First-principles data

r²SCAN run on fcc Ta finished: conventional cell volume = 74.66 Å³, number of atoms in the cell = 4
BEEF-vdW run on Bi2Ca [Cmcm] finished: conventional cell volume (12 atoms) = 391.7 Å³
HSE run on CdRbCl2Br [P4/mmm] finished: conventional cell volume (5 atoms) = 152.5 Å³, volume per atom = 30.50 Å³
GGA-PBE run on ZrOTe [P213] finished: conventional cell volume (12 atoms) = 226.0 Å³
SevenNet-0 (machine-learned potential) run on ilmenite-type SnZnO3 [R-3] finished: conventional cell volume (hexagonal axes, 30 atoms) = 357.5 Å³
r²SCAN run on Mg5HgGa3Al [R3m] finished: conventional cell volume (hexagonal axes) = 574.2 Å³, number of atoms in the cell = 30, volume per atom = 19.14 Å³
HSE run on Ni2VTiSi4 [P4/mmm] finished: conventional cell volume = 97.16 Å³, number of formula units Z = 1
PET-OMat-S (machine-learned potential) run on CaSrRb2P2 [P-4m2] finished: conventional cell volume = 214.0 Å³, number of formula units Z = 1, volume per atom = 35.67 Å³